Calculated properties

[DD-r2SCANH with spin-orbit coupling] Cu2ZrBr6 [Cm]: theoretical band gap = 3.61 eV